DFT results

HSE gives ErOH [F-43m] (remark: another spin order may be lower) a magnetic moment of 3.0 μB/formula unit. r²SCAN+U predicts that cesium hexafluorovanadate(V) (CsVF₆) [R-3] has a magnetic moment of 0.00 μB/formula unit. r²SCAN predicts that SiAsTe₃ [R3m] has a magnetic moment of 0.00 μB/formula unit. GGA-PBE gives NdN [P63mc] (remark: 4f moments left out) a magnetic moment of 0.00 μB/formula unit.